DFT results

K2AgCuCl6 (C2/m) / r2SCAN+rVV10 / E_hull: 4 meV per atom / E_coh: 3.07 eV atom⁻¹ / density of states at the Fermi energy: 0.21 per eV per atom / unrenormalised electronic heat capacity coefficient: 4.9 mJ/(mol K²) / calculated density: 3.27 g/cm³
Sc2Fe3Al9 (C2/c) / r2SCAN / E_hull: 59 meV per atom / E_coh: 4.24 eV atom⁻¹ / density of states at the Fermi energy: 0.46 per eV per atom / unrenormalised electronic heat capacity coefficient: 15.1 mJ/(mol K²) / calculated density: 3.89 g/cm³